Simulation summary

* SnInNi3Se2 (R-3m): r²SCAN permittivity at 633 nm (ε1) 2.8, permittivity at 633 nm (ε2) 14
* Ir12Sc2P7 (P-6): r²SCAN permittivity at 633 nm (ε1) 13, permittivity at 633 nm (ε2) 17
* Ga3Rh4Mg (R-3m): r²SCAN permittivity at 633 nm (ε1) 2.7, permittivity at 633 nm (ε2) 18
* Al2AgLi2 (R-3m): r²SCAN permittivity at 633 nm (ε1) 5.0, permittivity at 633 nm (ε2) 26
* NbTi3Se8 (R-3m): r2SCAN+rVV10 permittivity at 633 nm (ε1) 0.27, permittivity at 633 nm (ε2) 6.5
* Ir5MoTi4 (P4/mmm): r²SCAN permittivity at 633 nm (ε1) 16, permittivity at 633 nm (ε2) 33
* In2Pd2Ca (P21/m): r²SCAN permittivity at 633 nm (ε1) -6.9, permittivity at 633 nm (ε2) 13
* Nb12Pt3In (Pmmm): r²SCAN permittivity at 633 nm (ε1) -6.6, permittivity at 633 nm (ε2) 33